DFT results

- BCo2Ni2 (#72): DFT-r2SCAN net moment per formula unit 4.23 μB
- Ag2MnS6Sb2 (#12): DFT-r2SCAN net moment per formula unit 0.00 μB